Calculated properties

Ba₃ScTi₂O₉ (P3̄m1), neutral Ti-site vacancy, 30-atom simulation cell
functional: r2SCAN
density of states within about 0.4 eV of the Fermi energy: 0.111 states/eV per atom
spin polarization near E_F: -41.95 %
total magnetization of the cell: 6 Bohr magnetons
highest spin magnetic moment among all atomic sites: 0.959 Bohr magnetons

MgCrO₃ (R3̄)
functional: r2SCAN
density of states within about 0.4 eV of the Fermi energy: 0.450 states/eV per atom
spin polarization near E_F: 100 %
highest spin magnetic moment among all atomic sites: 1.886 Bohr magnetons

La2Rh4AgSb3 (P-4m2), Ba substituting for La, 1 in 8
functional: HSE06
density of states within about 0.4 eV of the Fermi energy: 0.433 states/eV per atom

FeCo2NiB2 (Fmm2)
functional: r2SCAN
density of states within about 0.4 eV of the Fermi energy: 0.608 states/eV per atom
spin polarization near E_F: -60.18 %
highest spin magnetic moment among all atomic sites: 2.598 Bohr magnetons

Mo2Sn2Se5S3 (Pm)
functional: rev-vdW-DF2
density of states within about 0.4 eV of the Fermi energy: 0.430 states/eV per atom
ΔE_mix vs. Pmmn MoSnS₄ and Pmmn MoSnSe₄: -3.416 meV/atom

TaNb₅C₆ (P3̄m1), C-site Si (site 3 of 3), 1 in every 24 substituted
functional: r2SCAN
density of states within about 0.4 eV of the Fermi energy: 0.336 states/eV per atom

Mg₃HfNi₈ (Cm), neutral Ni-on-Mg antisite (next to 3 Hf, 1 Mg and 12 Ni), 36-atom simulation cell
functional: HSE06
density of states within about 0.4 eV of the Fermi energy: 0.562 states/eV per atom

C12H8N2Te4 (P-1), +2% biaxial strain in the (001) plane
functional: HSE06+D3(BJ)
density of states within about 0.4 eV of the Fermi energy: 0.072 states/eV per atom
strain energy E_s: 0.912 meV/atom
direction-averaged in-plane stress σ_ip (positive for tension): 0.557 GPa